Formula, Space group, Method, Result
Rb2PtTe2, "Immm, No. 71", r²SCAN+rVV10, electric field gradient Vzz at Rb 3.32 ×10²¹ V/m²; asymmetry parameter η of the Rb EFG tensor 0.68; unsigned quadrupole coupling constant (QCC) of Rb 10.7 MHz; highest-frequency Rb NQR line 5.75 MHz; electric field gradient Vzz at Te -33.4 ×10²¹ V/m²; asymmetry parameter η of the Te EFG tensor 0.30
MnRhTiO6, "P-31c, No. 163", r²SCAN+U, electric field gradient Vzz at Ti -0.61 ×10²¹ V/m²; asymmetry parameter η of the Ti EFG tensor 0.00; unsigned quadrupole coupling constant (QCC) of Ti 3.65 MHz; highest-frequency Ti NQR line 0.782 MHz; electric field gradient Vzz at O 8.99 ×10²¹ V/m²; asymmetry parameter η of the O EFG tensor 0.68
Sr2PdCu4Ga3, "P-4m2, No. 115", r²SCAN, electric field gradient Vzz at Sr -0.49 ×10²¹ V/m²; asymmetry parameter η of the Sr EFG tensor 0.12; unsigned quadrupole coupling constant (QCC) of Sr 3.63 MHz; highest-frequency Sr NQR line 0.604 MHz; electric field gradient Vzz at Pd 2.80 ×10²¹ V/m²; asymmetry parameter η of the Pd EFG tensor 0.00
Sc2IrPd, "P4/mmm, No. 123", r²SCAN, electric field gradient Vzz at Sc -0.68 ×10²¹ V/m²; asymmetry parameter η of the Sc EFG tensor 0.00; unsigned quadrupole coupling constant (QCC) of Sc 3.59 MHz; highest-frequency Sc NQR line 0.770 MHz; asymmetry parameter η of the Pd EFG tensor 0.00
F, Cmce, r²SCAN+rVV10, electric field gradient Vzz at F 62.2 ×10²¹ V/m²; asymmetry parameter η of the F EFG tensor 0.01
PdCu2Zn3, "P4/mmm, No. 123", r²SCAN, electric field gradient Vzz at Pd 1.79 ×10²¹ V/m²; asymmetry parameter η of the Pd EFG tensor 0.00; unsigned quadrupole coupling constant (QCC) of Pd 28.5 MHz; highest-frequency Pd NQR line 8.56 MHz; electric field gradient Vzz at Cu -0.36 ×10²¹ V/m²; asymmetry parameter η of the Cu EFG tensor 0.00
FrMgGaF6, "Imma, No. 74", r²SCAN, electric field gradient Vzz at Ga 5.03 ×10²¹ V/m²; asymmetry parameter η of the Ga EFG tensor 0.03; unsigned quadrupole coupling constant (QCC) of Ga 20.8 MHz; highest-frequency Ga NQR line 10.4 MHz
rhombohedral silver bismuth selenide, -, r²SCAN, electric field gradient Vzz at Ag 0.73 ×10²¹ V/m²; asymmetry parameter η of the Ag EFG tensor 0.00; electric field gradient Vzz at Bi 0.98 ×10²¹ V/m²; asymmetry parameter η of the Bi EFG tensor 0.00; unsigned quadrupole coupling constant (QCC) of Bi 9.98 MHz; highest-frequency Bi NQR line 1.66 MHz
Co2NiIr2, "P-1, No. 2", r²SCAN, electric field gradient Vzz at Ni -0.78 ×10²¹ V/m²; unsigned quadrupole coupling constant (QCC) of Ni 3.07 MHz; highest-frequency Ni NQR line 1.54 MHz
Tl2AgPSe4, "I-4, No. 82", r²SCAN+rVV10, electric field gradient Vzz at Ag 9.16 ×10²¹ V/m²; asymmetry parameter η of the Ag EFG tensor 0.00; electric field gradient Vzz at P 0.196 ×10²¹ V/m²; asymmetry parameter η of the P EFG tensor 0.00; electric field gradient Vzz at Se 42.9 ×10²¹ V/m²; asymmetry parameter η of the Se EFG tensor 0.17
Ba5Ga2Al3Ge, "P-6m2, No. 187", r²SCAN, electric field gradient Vzz at Ga -2.45 ×10²¹ V/m²; asymmetry parameter η of the Ga EFG tensor 0.00; unsigned quadrupole coupling constant (QCC) of Ga 10.1 MHz; highest-frequency Ga NQR line 5.06 MHz; electric field gradient Vzz at Al -1.00 ×10²¹ V/m²; asymmetry parameter η of the Al EFG tensor 0.56
lithium ethanethiolate (C2H5LiS), "P21/c, No. 14", r²SCAN+rVV10, electric field gradient Vzz at Li 0.137 ×10²¹ V/m²; asymmetry parameter η of the Li EFG tensor 0.17; unsigned quadrupole coupling constant (QCC) of Li 0.133 MHz; highest-frequency Li NQR line 0.067 MHz; electric field gradient Vzz at S -22.7 ×10²¹ V/m²; asymmetry parameter η of the S EFG tensor 0.86
HfZrRh6, P4/mmm, r²SCAN, electric field gradient Vzz at Hf 0.84 ×10²¹ V/m²; asymmetry parameter η of the Hf EFG tensor 0.00; unsigned quadrupole coupling constant (QCC) of Hf 68.8 MHz; highest-frequency Hf NQR line 14.7 MHz; electric field gradient Vzz at Zr -0.56 ×10²¹ V/m²; asymmetry parameter η of the Zr EFG tensor 0.00
Sr2MnTaO6, "C2/m, No. 12", r²SCAN+U, electric field gradient Vzz at Ta -2.75 ×10²¹ V/m²; asymmetry parameter η of the Ta EFG tensor 0.20; unsigned quadrupole coupling constant (QCC) of Ta 211 MHz; highest-frequency Ta NQR line 44.9 MHz
Cu2GaSbS4, "Pmn21, No. 31", r²SCAN, electric field gradient Vzz at Cu 1.06 ×10²¹ V/m²; asymmetry parameter η of the Cu EFG tensor 0.65; unsigned quadrupole coupling constant (QCC) of Cu 5.65 MHz; highest-frequency Cu NQR line 3.02 MHz; electric field gradient Vzz at Ga -2.87 ×10²¹ V/m²; asymmetry parameter η of the Ga EFG tensor 0.00
Li4SnGeO6, "C2, No. 5", r²SCAN, electric field gradient Vzz at Sn 4.35 ×10²¹ V/m²; asymmetry parameter η of the Sn EFG tensor 0.16; electric field gradient Vzz at Ge -0.75 ×10²¹ V/m²; asymmetry parameter η of the Ge EFG tensor 0.93; unsigned quadrupole coupling constant (QCC) of Ge 3.57 MHz; highest-frequency Ge NQR line 0.550 MHz